First-principles data

## Li5AlSe (space group P4/mmm)
DFT (r2SCAN) results
V/N: 17.6 Å^3/atom

## Mg9S8F2 (space group R-3m)
DFT (PBE) results
V/N: 16.7 Å^3/atom